Calculated properties

| formula | symmetry | system | theory | zero-phonon transition energy for hole capture by the q = -1 defect [eV] | relaxation energy for hole capture in charge state -1 [eV] | ⟨ħω⟩ (h⁺ capture, initial q = -1) [meV] | ΔEb (classical, nonradiative hole capture, q = -1) [eV] | luminescence band maximum for radiative capture of a hole by the defect with charge -1 [eV] | emission FWHM at 300 K for hole capture in charge state -1 [eV] |
|---|---|---|---|---|---|---|---|---|---|
| hexagonal antiperovskite Ba3SbN | P63/mmc | C on Sb's site | r2SCAN+rVV10 with HSE06 band edges | 0.89 | 0.34 | 28 | 0.23 | 0.55 | 0.32 |